Calculated properties

According to PBEsol, a neutral V$_\text{Hf}$ center (site 1 of 2) in CHf$_3$N$_4$Zr$_2$ in C2/m (relative to the pure elements, supercell of 30 atoms) has a defect formation enthalpy ΔH$_f$ of 3.20 eV.
According to SevenNet-l3i5+D3(BJ) (machine-learned potential), a neutral V$_\text{La}$ center (site 2 of 2) in La$_2$O$_6$ScY in Pm (relative to the pure elements, supercell of 30 atoms) has a defect formation enthalpy ΔH$_f$ of 10.75 eV.
According to r2SCAN, a neutral V$_\text{C}$ center in CN$_2$Zr$_3$ in Immm (C-rich) has a defect formation enthalpy ΔH$_f$ of 1.94 eV.
At the optB86b-vdW level, a neutral V$_\text{Ga}$ center in GaGeLaZn$_2$ in P4/nmm (relative to the pure elements, supercell of 40 atoms) (remark: doubtful: it includes the strain energy of another functional's geometry) shows a defect formation enthalpy ΔH$_f$ of 1.24 eV.
According to PBEsol, a neutral Pt$_\text{Sb}$ center in Pt$_7$Sb in Fm$\bar{3}$m (32-atom simulation cell, Pt-rich chemical potentials) has a defect formation enthalpy ΔH$_f$ of 0.33 eV.
According to PBEsol, a neutral V$_\text{Ir}$ center in Ga$_2$Ir$_4$MgNi in P4/mmm (relative to the pure elements, supercell of 32 atoms) has a defect formation enthalpy ΔH$_f$ of 0.72 eV.
According to HSE06, a neutral V$_\text{Bi}$ center (site 2 of 2) in AsBi$_2$SbSc$_4$ in P2/m (relative to the pure elements, supercell of 32 atoms) (remark: doubtful: it includes the strain energy of another functional's geometry) has a defect formation enthalpy ΔH$_f$ of 2.67 eV.
According to SevenNet-l3i5 (machine-learned potential), a neutral V$_\text{Ca}$ center in AgAl$_6$Ca in P4/mmm (relative to the pure elements, supercell of 32 atoms) has a defect formation enthalpy ΔH$_f$ of 2.28 eV.